Calculated properties

r²SCAN+SOC predicts that Ta3Nb2Au (Cmmm) has a conventional cell volume of 212.0 Å³ and a number of atoms in the cell of 12.
PBEsol predicts that AcLaS4 (Cm) has a conventional cell volume (Z = 2) of 312.1 Å³.
PBEsol predicts that PtCoNi6 (R-3m) has a conventional cell volume (hexagonal axes) of 267.6 Å³ and a number of formula units Z of 3.
PET-OMat-S (machine-learned potential) predicts that hexagonal delafossite ScCuO2 has a cell volume V (8 atoms) of 104.5 Å³.
r2SCAN predicts that MoIrPt2 (Pmm2) has a cell volume (Z = 1) of 59.84 Å³.
r2SCAN gives Ba2CaPaO6 (P21/c) a unit cell volume of 335.6 Å³ and a number of formula units Z of 2.
PBEsol gives Mg2Zn2STe2Se (Pm) a cell volume of 209.9 Å³, a number of formula units Z of 1 and a volume per atom of 26.24 Å³.
r2SCAN predicts that Hf3Fe8Si (R3m) has a cell volume V (hexagonal axes, Z = 3) of 498.6 Å³.
r2SCAN gives ZnMoO4 (I41/a) a cell volume (Z = 4) of 269.0 Å³.
r2SCAN gives Ba2Mg4GaSn3 (P-4m2) a unit cell volume of 285.0 Å³ and a number of formula units Z of 1.
PET-OMat-S (machine-learned potential) predicts that CaCu3InS4 (Ama2) has a conventional cell volume (Z = 4) of 716.2 Å³ and a volume per atom of 19.89 Å³.
r²SCAN+rVV10 gives Lu2HfSnS6 (Fdd2) a cell volume of 1921 Å³ and a number of formula units Z of 8.
PET-OMAD-S (machine-learned potential) gives Sr2Zn4InGaGe2 (Amm2) a unit cell volume of 410.4 Å³, a number of atoms in the cell of 20 and a volume per atom of 20.52 Å³.
r2SCAN gives HfPd6Ga (P4/mmm) a unit cell volume of 121.9 Å³ and a number of formula units Z of 1.
PBE predicts that NaLiNb2O6 (R3) has a volume of the conventional unit cell (hexagonal axes, 30 atoms) of 371.1 Å³.
r2SCAN gives Ba3ZrTiRuO9 (Amm2) a volume of the unit cell (Z = 2) of 404.1 Å³ and a volume per atom of 13.47 Å³.